First-principles data

monoclinic ordered Hf0.25Zr0.5Ti0.25O2 in C2/m, N-on-O substitution (next to 1 Hf and 2 Zr), 1 in 24
functional: DFT (PBEsol)
remark: doubtful: the cell isn't fully relaxed
net spin magnetisation per cell: 1 μB
maximum spin magnetic moment on a single atom: 0.576 μB

hexagonal BiC2InTi4 in P-6m2
functional: r2SCAN meta-GGA
K_0: 130 GPa

rhombohedral In3SbTe4 in R-3m
functional: r2SCAN+rVV10
shear modulus μ: 15 GPa
Young's modulus E: 41 GPa

trigonal Al4C3OTi8 in P-3m1
functional: r2SCAN meta-GGA
K_0: 151 GPa

monoclinic C14H10Cl2N2 in P21/c
functional: r2SCAN+rVV10
average QTAIM atomic volume of C: 10.2 Å³
average QTAIM atomic volume of H: 6.3 Å³
average QTAIM atomic volume of N: 15.0 Å³
average QTAIM atomic volume of Cl: 30.2 Å³

tetragonal As3B2In in I-4m2
functional: PET-OMAD-S (machine-learned potential)
atomic volume: 17.6 Å3/atom

SrZn2Sb2 in P-3m1, Li on Zn's site
functional: HSE06 hybrid DFT
(0/-) level relative to the valence band maximum: 0.01 eV
(0/-) level's depth below the conduction band minimum: 0.36 eV

triclinic F4Mo in P1
functional: HSE06 hybrid DFT
calculated direct band gap: 2.98 eV

orthorhombic BiO3Rh in Cmcm
functional: r2SCAN shifted to the HSE06 gap
calculated absorption onset relative to the band gap: 0.35 eV
direct absorption edge (α = 10 μm⁻¹): 2.52 eV
coefficient of direct absorption for 589 nm light: 0.00 per μm
ideal solar conversion efficiency of a 0.5 micron thick PV cell without phonon-assisted absorption: 13.1 %

CsRhIrSb2 in I-4m2
functional: r2SCAN+rVV10
cesium 5p occupation number per atom: 5.9
cesium 5p band centre (filled states only, Fermi level at zero): -10.09 eV
rhodium 4d occupation number per atom: 8.4
rhodium 4d band centre (filled states only, Fermi level at zero): -2.98 eV
iridium 5d occupation number per atom: 8.2
iridium 5d band centre (filled states only, Fermi level at zero): -3.21 eV

tetragonal CuHf5Rh4 in P4/mmm
functional: r2SCAN meta-GGA
plasma energy: 5.16 eV
rms band velocity at the Fermi level: 4.67 ×10⁵ m/s
figure of merit ρ_0λ: 9.16 ×10⁻¹⁶ Ω m²
minimum plasma energy ħω_p: 3.11 eV
largest principal value of ω_p: 5.93 eV
product of bulk resistivity and mean free path (ρ_0λ) along the optimal axis: 6.97 ×10⁻¹⁶ Ω m²

rhombohedral C2K2MgO6 in R-3m
functional: HSE06 hybrid DFT
calculated direct band gap: 6.24 eV

cubic ZrC (100) deposited on cubic ZrN (100)
functional: r2SCAN+rVV10
work of interfacial separation: 4.13 J m⁻²
shortest interatomic distance across the interface: 2.26 Å
contact potential across the interface: 1.74 eV

tetragonal FeTi5Zn4 in P4/mmm
functional: r2SCAN meta-GGA
intensity reflection coefficient at 450 nm: 49 %
intensity reflection coefficient at 550 nm: 53 %
intensity reflection coefficient at 633 nm: 55 %
intensity reflection coefficient at 650 nm: 55 %

tetragonal CuF2Sr2Te2 in P-4m2, at 300 K
functional: r2SCAN meta-GGA
median mean free path of heat-carrying phonons: 18 nm
thermal-conductivity-weighted median phonon group velocity: 2.0 km s⁻¹
κ-weighted median phonon relaxation time: 8.7 ps

NdBi2 in Cmcm
functional: r2SCAN+rVV10
spin polarization P of the electric current (P < 0 for minority spin): 0.00 %
RMS Fermi velocity v_F,rms: 9.15 10⁵ m/s
minimum plasma frequency over all directions: 3.56 eV
resistivity–MFP product: 17.8 10⁻¹⁶ Ω m²
ρ_0λ along the optimal transport axis: 13.9 10⁻¹⁶ Ω m²
resistivity scaling figure of merit ρ_0 × λ (worst axis): 33.0 10⁻¹⁶ Ω m²

orthorhombic SSeTi in Pmn21
functional: r2SCAN+rVV10
lattice parameter a: 3.470 Å
lattice parameter b: 6.013 Å
unit-cell edge length c: 12.12 Å
D_calc: 4.172 g/cm^3
average nearest-neighbour interatomic distance: 2.454 Å

rhombohedral ordered Sc0.5Al0.5N in R-3m
functional: r2SCAN meta-GGA
formation enthalpy: -1.72 eV per atom

orthorhombic O3Sr2Zn in Pnma
functional: r2SCAN shifted to the HSE06 gap
direct absorption edge (α = 1 μm⁻¹): 4.33 eV
calculated absorption onset relative to the band gap: 0.03 eV
direct absorption edge (α = 10 μm⁻¹): 5.16 eV
coefficient of direct absorption for 589 nm light: 0.00 per μm
ideal solar conversion efficiency of a 0.5 micron thick PV cell without phonon-assisted absorption: 0.0 %

Sr2MgMoO6 in I4/m, La on Sr's site
functional: r2SCAN with HSE06 band edges
remark: further charges may be stable; Its formation energy is below zero at every Fermi level, so either the crystal takes up this defect in bulk, or a competing phase that would limit it isn't listed
zero-phonon line (ZPL) for hole capture at q = 0: 3.02 eV
Franck–Condon relaxation energy on hole trapping by the 0 charge state: 0.75 eV
average phonon energy ⟨ħω⟩ for hole trapping at a defect of charge 0: 76 meV
lower limit on the Huang–Rhys factor for hole capture by a center of charge 0: 9.9
crossing-point barrier for nonradiative multiphonon hole capture by the center in charge state 0: 1.72 eV
free-to-bound emission peak (radiative hole capture, initial q = 0): 2.27 eV

tetragonal Br5CdCsRb2 in I4/mcm
functional: r2SCAN+rVV10
energy above the convex hull: 12 meV per atom
E_coh: 2.95 eV per atom
D_calc: 4.17 g/cm^3

Cd3HgS2Se2 in R3m
functional: r2SCAN meta-GGA
min. optical phonon freq. at Γ (imag. as negative): 20.73 cm⁻¹

Ba2VBr6 in P21/c
functional: r2SCAN+U+rVV10
energy above the convex hull: 6 meV per atom
D_calc: 4.71 g/cm^3

Mn2PdN in R-3m
functional: r2SCAN meta-GGA
EFG V_zz (Mn): -1.20 ×10²¹ V/m²
EFG asymmetry (Mn): 0.71
absolute value of eQV_zz/h at the manganese nucleus: 9.58 MHz
frequency of the uppermost Mn NQR line: 2.66 MHz
EFG V_zz (N): 1.07 ×10²¹ V/m²
EFG asymmetry (N): 0.87